* AlGaSb2(110) contacted by Cr: r²SCAN with HSE06 band edges (remark: this method failed a lab check: a barrier's change between two contacts on one III–V crystal; this method failed a lab check: a barrier's change between two nitrides or other such compounds on Si or Ge) electron barrier 0.370 eV, hole barrier 0.478 eV
* monolayer GaTe on Os(0001): r²SCAN+rVV10 with HSE06 band edges (remark: this method failed a lab check: a barrier's change between two contacts, against spectra) electron barrier 0.794 eV, hole barrier 1.33 eV
* B2 TbMg(100)/tetragonal BaCu2O2(001) contact: r²SCAN+rVV10 with HSE06 band edges (remark: this method failed a lab check: a barrier's change between two metals on one substrate; 4f levels left out) electron barrier 0.244 eV, hole barrier 2.34 eV
* AlGaAs2(001) contacted by AuGa: r²SCAN with HSE06 band edges (remark: this method failed its lab check) electron barrier 1.06 eV, hole barrier 0.68 eV
* Os(0001) on PbWO4(001) (scheelite structure): r²SCAN+rVV10 with HSE06 band edges electron barrier 1.87 eV
* P63/mmc C(0001) on Pbcn AlTaO4(010): r²SCAN+rVV10 with HSE06 band edges (remark: this method failed a lab check: a barrier's change between two metals on one substrate) electron barrier 1.89 eV, hole barrier 3.09 eV
* InP(001) contacted by Rh: r²SCAN with HSE06 band edges (remark: this method failed a lab check: a barrier's change between two contacts on one III–V crystal; this method failed a lab check: a barrier's change between two nitrides or other such compounds on Si or Ge) electron barrier 0.413 eV, hole barrier 0.923 eV [observed: Rh on InP: Schottky barrier for holes = 0.31 eV (in air)]
* hexagonal V2AlC(0001)/orthorhombic PtO2(100) contact: r²SCAN+rVV10 with HSE06 band edges (remark: this method failed a lab check: a barrier's change between two metals on one substrate) electron barrier 1.03 eV, hole barrier 1.08 eV
* monoclinic NbSb2(20-1)/trigonal SrMg2N2(10-11) contact: r²SCAN+rVV10 with HSE06 band edges (remark: this method failed a lab check: a barrier's change between two metals on one substrate) electron barrier 1.87 eV, hole barrier 1.08 eV
* body-centered tetragonal In(001)/rhombohedral CsICl2(12-32) contact: r²SCAN+rVV10 with HSE06 band edges (remark: this method failed a lab check: a barrier's change between two metals on one substrate) electron barrier 0.688 eV, hole barrier 2.52 eV
* D022 NbGa3(001)/Ruddlesden-Popper Ca3Ti2O7(100) contact: r²SCAN+rVV10 with HSE06 band edges (remark: this method failed a lab check: a barrier's change between two metals on one substrate) electron barrier 0.453 eV, hole barrier 3.58 eV
* L12 VIr3(111)/orthorhombic Al4CO4(110) contact: r²SCAN+rVV10 with HSE06 band edges (remark: this method failed a lab check: a barrier's change between two metals on one substrate) electron barrier 3.09 eV, hole barrier 2.12 eV